Computed values

## TlTaF6 (thallium tantalum fluoride) (R-3m)
PET-MAD-S 1.6 (machine-learned potential) results
remark: without LO-TO splitting
highest phonon wavenumber at q = 0 (without LO–TO splitting): 668 1/cm

## Mg2InAsN4 (Pmn21), temperature: 300, grain: 20, mass of: As, mass: 121.8
Boltzmann equation in the hybrid HSE06, with As's mass set to 121.8 results
κC/(κP + κC) at room temperature (phonon BTE, HSE06, mass substitution on one element): 0.32 %
relative contribution of four-phonon processes to the scattering of heat-carrying modes at room temperature, from the HSE06 Boltzmann transport equation with the atomic mass of one element modified: 2.4 %
MFP above which phonons carry half of the heat at room temperature (HSE06 Boltzmann transport, mass of one element altered): 344.0 nm
a-axis phonon thermal conductivity κph at room temperature from HSE06 Boltzmann transport with one element's mass artificially changed: 47.85 W/m-K
κL along b at room temperature (BTE, HSE06, one element's mass modified): 31.69 W/m-K
lattice thermal conductivity along the c axis at room temperature (BTE, HSE06) with the atomic mass of one element altered: 44.46 W/m-K

## intermetallic PuNi (Cmcm)
r2SCAN results
volume magnetization μ0M: 1.65 T
spin polarization at EF: 71 %

## NbPt9Zn2 (P4/mmm)
r2SCAN results
color coordinate L*: 85
a* (CIELAB colour): -2
CIELAB b*: 2
C* value in CIELAB color space: 3

## Pt2AlO6 (platinum aluminum oxide) (Pnnm)
r2SCAN results
average net Bader charge per Pt atom: 1.75 e
average net Bader charge per Al atom: 2.59 e
average net Bader charge per O atom: -1.02 e

## tetragonal In(101)/tetragonal SnF4(001)
r2SCAN+rVV10 results
minimum interfacial distance: 2.37 Å
dipole-induced potential shift at the interface: -3.07 eV

## Ag2ZnSiTe4 (I-4), silicon on the zinc site (Si_{Zn})
r2SCAN+rVV10 with HSE06 band edges results
remark: further charges may be stable
ε(+2/0) − Ev: 0.54 eV
Ec − ε(+2/0): 1.02 eV
ε(0/−2) − Ev: 1.53 eV
Ec − ε(0/−2): 0.03 eV

## Mg2ZnMnO4 (magnesium zinc manganese oxide) (I-42m)
r2SCAN+U results
electron effective mass: 0.33 m₀